DFT results

Formula & Symmetry & System & Method & Remark & Result \\
\hline
As1 P1 Ta2 & Imm2 & 1 + 1 superlattice & PET-OMat-S (machine-learned potential) & - & volume 16.7 Å3/atom \\
Pd1 Ta2 Ti5 & Fmm2 & - & r²SCAN & - & magnetic moment at the Ta site -0.06 μB \\
I3 Na1 Pb1 & R3c & - & r2SCAN+rVV10 & - & distance to the convex hull 29 meV/atom; cohesive energy (E$_{coh}$) 2.72 eV per atom; D$_{calc}$ 5.07 g/cm³; ΔE$_{f}$ with SOC -0.941 eV per atom \\
CaFeO2Cl & C2/m & - & r2SCAN+U & without LO-TO splitting & highest Γ-point phonon frequency 634 cm-1 \\
Cl2 O1 Si1 & P$\bar{1}$ & - & r2SCAN+rVV10 shifted to the HSE06 gap & - & n at 589 nm along the indicatrix axis 16° from the crystallographic c axis 1.59; RI at 589 nm (vibration direction 24° from b) 1.60; refractive index at 589 nm in a direction 35° from the a axis 1.69 \\
Al1 H2 Mn4 Ti4 & Cmcm & - & r²SCAN & - & D$_{calc}$ 5.28 g/cm³; cohesive energy (E$_{coh}$) 3.91 eV per atom; electronic density of states at the Fermi level N(E$_{F}$) 0.63 per eV per atom \\
TaCrMnGa & F-43m & - & r²SCAN & - & mean atoms-in-molecules (AIM) charge on Ta 0.45 e; mean atoms-in-molecules (AIM) charge on Cr 0.20 e; mean atoms-in-molecules (AIM) charge on Mn -0.32 e; mean atoms-in-molecules (AIM) charge on Ga -0.33 e \\
Ba5 Sb4 Sr1 & C2/m & - & r2SCAN+rVV10 & - & electronic density of states N(E$_{F}$) with SO coupling 0.05 per eV per atom \\
BaLaIr2Ge6 & Amm2 & on the lattice of BaSrIr2Ge6 & GGA-PBEsol & - & minimum optical phonon frequency ω$_{min}$ at the Γ point (imaginary modes negative) 78.03 cm-1 \\
Al4 O11 Y4 & P1 & - & r2SCAN's bands fitted to HSE06's (with spin-orbit coupling) & - & E$_{g}$ of the adopted band structure in HSE06 with spin-orbit interaction 2.77 eV \\
Al5 As5 Ga2 Sb2 & R3m & - & RS-DDH & - & computed min. direct gap 1.015 eV \\
Ba1 Ge2 Ni1 & Cmcm & - & r²SCAN & - & bulk modulus B$_{0}$ 68 GPa \\
TlSe-type InGaSe$_{2}$ & I4/mcm & +2.4% biaxial strain in the (001) plane & HSEsol+SOC & - & volume 25.8 Å3/atom \\
Zr2FeNi3 & R-3m & - & r²SCAN & - & volume 14.2 Å3/atom \\
Ge1 Te4 Ti1 & Cmc2$_{1}$ & - & HSE06 & - & computed min. direct gap 0.75 eV \\
Ba1 N2 Zr1 & P4/nmm & H at an interstitial site & r2SCAN with HSE06 band edges & - & (-/+) defect level above the top of the valence band 1.93 eV; (-/+) defect level below the bottom of the conduction band 0.14 eV \\
Po5 Tl2 & C2/m & - & r2SCAN+rVV10 & - & absorption cross section per unit volume of a small sphere in water from 400 to 700 nm 17 μm²/μm³; absorption cross section per unit volume of a small sphere in water from 700 to 1350 nm 3.8 μm²/μm³ \\
GaS on SbI3 & - & - & HSE06 with r2SCAN's spin-orbit shift & - & computed E$_{g}$(SbI$_{3}$) 2.42 eV; computed E$_{g}$(GaS) 3.30 eV \\
Ni1 Si2 & Fm$\bar{3}$m & -1% biaxial strain in the (001) plane & r²SCAN & without LO-TO splitting & highest Γ-point phonon frequency 347 cm-1 \\
Na3As-type Na$_{3}$Sb & - & conduction electrons & r2SCAN with spin–orbit coupling & - & maximum PF/τ at 300 K 1.4 ×10¹⁰ W/(m K² s); maximum PF/τ at 600 K 3.7 ×10¹⁰ W/(m K² s); maximum PF/τ at 900 K 11 ×10¹⁰ W/(m K² s) \\
SiO2 & I-43m & - & r²SCAN & - & Si–O nearest-neighbor distance 1.61 Å \\
interface of Zn$_{x}$Cd$_{1-x}$Se (x = 0.3125) with GaP$_{1-x}$Sb$_{x}$ (x = 0.8125), pseudomorphic on InAs(110) & - & - & HSE06 with spin–orbit coupling & - & valence band lineup (Zn$_{0.3125}$Cd$_{0.6875}$Se measured from GaP$_{0.1875}$Sb$_{0.8125}$) -1.392 eV; computed E$_{g}$(Zn$_{0.3125}$Cd$_{0.6875}$Se) 1.425 eV; computed E$_{g}$(GaP$_{0.1875}$Sb$_{0.8125}$) 0.427 eV \\
Hg1 Mg4 S5 & Cmc2$_{1}$ & - & r²SCAN & - & volume 23.3 Å3/atom \\
Cd4 Se1 Te3 & P$\bar{4}$3m & Se monovacancy & DD-RSH-CAM & further charges may be stable & (0/2+) defect level above the top of the valence band 1.23 eV; (0/2+) defect level below the bottom of the conduction band 0.61 eV \\
Sr3As4 & Fdd2 & Sn on As's site, site 16b at 0.09 0.5 0.0, in the growth that favours it most & r2SCAN+rVV10 with HSE06 band edges & - & formation energy (charge +1, Fermi level at VBM) 1.24 eV; formation energy (charge 0, Fermi level at VBM) 1.31 eV; formation energy (charge -1, Fermi level at VBM) 1.91 eV \\
O8 Pb1 Se2 Tl2 & R$\bar{3}$m & - & r2SCAN+rVV10 shifted to the HSE06 gap & - & energy at which direct absorption first reaches 1 per micrometre 5.06 eV; computed blueshift of the absorption onset from the bandgap 0.20 eV; energy at which direct absorption first reaches 10 per micrometre 5.14 eV; α$_{direct}$ at λ = 589 nm 0.00 per μm; maximum theoretical PV efficiency for a 0.5-micrometer-thick absorber (direct absorption only) 0.0 % \\
Ga1 Mn2 Ni3 & P$\bar{3}$m1 & - & r²SCAN & - & Re(ε) at 633 nm -0.41; Im(ε) at 633 nm 14 \\
C3 Nb3 Sc1 & Pm$\bar{3}$m & - & r²SCAN & - & D$_{calc}$ 6.65 g/cm³; cohesive energy (E$_{coh}$) 7.09 eV per atom; electronic density of states at the Fermi level N(E$_{F}$) 0.931 per eV per atom \\
antimony-tellurium-selenium glass (21 at.% Sb, 47 at.% Te and 32 at.% Se) & - & - & r2SCAN with HSE06's shift & a learned potential made the glass & RI at 1550 nm 4.392 \\
NdPt$_{2}$(110) on Ho$_{2}$O$_{3}$(110) & - & - & r2SCAN+rVV10 & this method failed a lab check: work of separation & W$_{sep}$ 1.91 J/m^2 \\
Fe3 Sn1 Ti2 & P6$_{3}$/mmc & - & r²SCAN & - & shear modulus of elasticity 64.3 GPa; Young modulus 165 GPa; Poisson's ratio 0.28; D$_{calc}$ 7.09 g/cm³; bulk modulus 123 GPa; elastic anisotropy (universal index) 0.58 \\
C$_{18}$H$_{24}$N$_{2}$O$_{4}$ & P$\bar{1}$ & - & r2SCAN+rVV10 & - & distance to the convex hull 131 meV/atom; cohesive energy (E$_{coh}$) 4.76 eV per atom; D$_{calc}$ 1.35 g/cm³ \\